Task: estimate the r²SCAN, with a core hole result for Al2SnTe4 (R-3m) (element: Te).
Answer: mean Te 3d5/2 binding energy with a core hole 572.79 eV and range of the Te 3d5/2 binding energies over the sites 1.21 eV

Q: What does r²SCAN, with a core hole give for K4Cu2Te5 (Imm2) (element: Te)?
A: The mean Te 3d5/2 binding energy with a core hole is 572.71 eV and the range of the Te 3d5/2 binding energies over the sites is 1.03 eV.